Computed values

r2SCAN+U gives V25O32 (P1) a formation energy of -2.36 eV/atom.
DFT (r2SCAN) predicts that MgPd6As2 (C2/m, monoclinic) has a formation energy of -0.43 eV/atom.